Calculations on Ca8La8Fe8Sn7GeO48 [P1] with r²SCAN+U yield a magnetic moment of 0.00 μB per formula unit.
Calculations on Rb2CuF6 [I4/mmm] with GGA-PBE yield a total spin moment per formula unit of 1.00 μB.